Computed values

Q: What does r2SCAN+rVV10 give for LaNbSe$_{5}$V$_{2}$ (P1)?
A: The density is 6.21 g/cm^3, the signed distance to the hull of all other phases (positive above) is 106 meV atom⁻¹ and the cohesive energy is 5.15 eV atom⁻¹.